DFT results

Formula	Symmetry	Case	Method	Remark	Result
Al6ScBN8	P3m1	-	GGA-PBEsol	-	conduction-band effective mass 1.20 m_e
ReNaKH9	Pnma	-	r2SCAN meta-GGA	-	max. phonon frequency 2095 cm-1; first moment of the normalized phonon density of states 907 cm-1; Debye temperature from the mean lattice vibrational frequency 1740 K; width of the widest forbidden frequency range between phonon bands 807 cm-1; phonon zero-point energy E_ZP 168.7 meV/atom; gravimetric heat capacity at constant volume (298 K) 0.512 kJ/(kg K)
Cd2SiS4	I-42m	-	r2SCAN+rVV10	-	ΔE(VB1–VB2) 0.49 eV
wurtzite GaAs	P63mc	+6.75% shear, axes [0001] and [11-20]	bond-order (force field)	-	lowest zone-center optical phonon frequency (negative if imaginary) 91.77 cm-1
Sr3BaF8	Pm-3m	Y at the Sr position (Y(Sr)), in the growth limit that most favours this defect	r2SCAN with HSE06 band edges	further charges may be stable	E_form at the VBM (q = +1) -6.94 eV
Al2Mn7O6	C2/m	-	GGA-PBEsol	-	total magnetic moment per atom 1.45 Bohr magnetons per atom
AgBaP3O9	P212121	-	r2SCAN meta-GGA	-	Raman shift Δν̃ of the most intense peak 669 cm-1; percent of the area under the Raman spectrum due to the strongest band 22; Raman scattering efficiency S of the strongest mode 53 ×10⁻⁹ per cm per sr; Raman efficiency summed over all modes 240 ×10⁻⁹ per cm per sr; average electronic contribution to the dielectric constant 2.67
ZnCo2ZrHf	Imm2	-	r2SCAN meta-GGA	-	Curie-Weiss temperature θ_CW 248 K
Zn3Pd12Ta	P4/mmm	-	r2SCAN meta-GGA	-	lightness in the CIE L*a*b* color space 85; CIELAB a* -4; CIELAB b* 9; chroma (C*_ab) 10
HgLi6I8	Fm-3m	-	r2SCAN+rVV10	-	distance between the nearest lithium and iodine atoms 2.99 Å; distance between the nearest mercury and iodine atoms 3.02 Å
Co3CaSi7	R-3c	-	r2SCAN meta-GGA	metallic, and in good metals electrons carry most of the heat	ratio of bulk to shear moduli (K/G) 1.52; longitudinal sound velocity v_L 7.80 km s⁻¹; v_t 4.62 km s⁻¹; average sound velocity 5.12 km s⁻¹; Θ_D 644 K; κ_min 1.7 W m⁻¹ K⁻¹
Al3PAs2	I-4m2	external pressure of 2 GPa	GGA-PBEsol	-	lowest zone-center optical phonon frequency (negative if imaginary) 85.06 cm-1; average lattice thermal conductivity at room temperature 44.44 W m⁻¹ K⁻¹; phonon thermal conductivity κ_ph in the plane normal to c at room temperature 47.89 W m⁻¹ K⁻¹; isotopically pure lattice thermal conductivity κ_pure at room temperature, averaged over x, y and z 44.44 W m⁻¹ K⁻¹
Au2RbCs3P2	Pm	-	HSE06 hybrid DFT	-	lowest zone-center optical phonon frequency (negative if imaginary) 22.84 cm-1
NbLi2F6	P-31m	-	r2SCAN meta-GGA	-	distance between the nearest niobium and fluorine atoms 1.99 Å; distance between the nearest lithium and fluorine atoms 2.00 Å
Mn6HfGe6	P6/mmm	-	r2SCAN meta-GGA	-	pressure shift rate of the highest-frequency vibrational mode 4.9 cm-1/GPa; Grüneisen parameter of the highest-frequency mode 1.97; minimum phonon Gruneisen parameter with a low-frequency cutoff of 50 cm-1 0.89; bulk modulus 146 GPa
W2YKO8	C2/c	-	r2SCAN meta-GGA	without LO-TO splitting	highest phonon wavenumber at q = 0 (without LO–TO splitting) 940 cm-1
Ca2NiIr3Ga4	P-4m2	-	r2SCAN meta-GGA	-	reflectance at 450 nm 56 %; reflectance at 550 nm 61 %; reflectance at 633 nm 64 %; reflectance at 650 nm 64 %
Cs2TlVSe4	I-42m	(100) surface, 12.7 Å film	vdW-DF2	-	surface ionisation energy 5.26 eV
SrRuGe3	P63/mmc	-	r2SCAN meta-GGA	-	volume-normalized absorption cross section of a small nanosphere in water (400–700 nm) 7.2 μm²/μm³; volume-normalized absorption cross section of a small nanosphere in water (700–1350 nm) 2.5 μm²/μm³
Ta2Nd2O7Cl2	C2/m	-	r2SCAN meta-GGA	-	ε(0) 23.7
Ga4PSb3	Cm	-0.8% biaxial strain in the (001) plane	r2SCAN meta-GGA	-	lowest zone-center optical phonon frequency (negative if imaginary) 42.18 cm-1
Sc2HfAl9	P4/mmm	-	r2SCAN meta-GGA	-	theoretical E_g (with SOC) 0.00 eV
RbTlAu2S2	Amm2	-	r2SCAN + SOC	-	valence-band spin splitting Δ_v 1 meV; VB spin-splitting coefficient α 0.12 eV Å; conduction-band spin splitting 100 meV; linear spin-splitting coefficient of the conduction band 0.85 eV Å
Al2CuRh4Sc	P4/mmm	-	r2SCAN meta-GGA	-	volume-normalized absorption cross section of a small nanosphere in water (400–700 nm) 14 μm²/μm³; volume-normalized absorption cross section of a small nanosphere in water (700–1350 nm) 5.5 μm²/μm³